1. ScHf5Fe6 (Immm): r2SCAN mean Bader effective charge QB of Sc 1.46 e, mean Bader effective charge QB of Hf 1.32 e, mean Bader effective charge QB of Fe -1.34 e